[r2SCAN+DMFT at 600 K with no U on the anions] NiAsO₃ (P-31m), double counting: following, bands: r2scan, kelvin: 600, wavelength: 633: gap of the paramagnet in DMFT's optics = 1.9 eV, reflectance at 633 nm by DMFT = 14 %, absorption coefficient at 633 nm by DMFT = 0.1 per μm, photon energy at which an insulator's absorption reaches 5 per μm by DMFT = 2.7 eV, solar absorptance of an insulator's 200 nm film by DMFT = 16 %